* SrZrCo2 [P4/mmm], lattice parameters set to CaZrCo2 values: PBEsol+DMFT largest lasting magnetic moment of any d shell in the paramagnetic regime 0.337 Bohr magnetons, largest unscreened (instantaneous) d-shell local moment 1.412 Bohr magnetons, quasiparticle mass enhancement factor m*/mb 1.677
* AuV2O6 [C2/c]: r²SCAN+U absolute value of the spin moment μS at the Au site (SOC included) 0.30 Bohr magnetons
* WCo5Pt6 [Cmmm]: DFT-r2SCAN net μ_spin (SOC) 3.03 μB per formula unit
* AgRhS2 [R-3m]: DFT-PBEsol lowest zone-center optical phonon frequency (negative if imaginary) 68.93 1/cm
* Sc2TiMn3Si3 [Amm2], (031) surface: DFT-r2SCAN surface energy γ 1.8 J/m²
* C30H32N2 [P-1]: DFT-r2SCAN r²SCAN bandgap excluding SOC 3.72 eV
* Hf3Al3C5 (0001) [P63/mmc]: learned potential, on a structure that it relaxed and DFT didn't CO adsorption energy E_ads by machine-learned force field (MLFF-optimised geometry, not re-optimised with DFT) -1.71 eV
* C12H18ClIrO [P-1]: r²SCAN+rVV10 EFG tensor eigenvalue Vzz for Cl 21.4 ×10²¹ V/m², electric field gradient asymmetry η at the chlorine nucleus 0.05
* Ga2SiSe [I-42d]: DFT-r2SCAN rms displacement of Ga along c at 298 K 0.102 Å, root mean square atomic displacement (Ga, ⊥ c, 298 K) 0.102 Å, rms displacement of Si along c at 298 K 0.093 Å, root mean square atomic displacement (Si, ⊥ c, 298 K) 0.094 Å, rms displacement of Se along c at 298 K 0.091 Å, root mean square atomic displacement (Se, ⊥ c, 298 K) 0.090 Å
* CsHgCdF6 [C2/m]: DFT-r2SCAN E(VB) − E(VB−1) in the spin channel of the valence-band maximum 0.00 eV
* Ra3Hf2O7 [I4/mmm]: DFT-r2SCAN valence-band hole effective mass within the ab plane 3.0 mₑ, hole eff. mass (c direction) 1.1 mₑ
* PdSeS [P212121]: DFT-r2SCAN magnetic moment per atom 0.0 μ_B/atom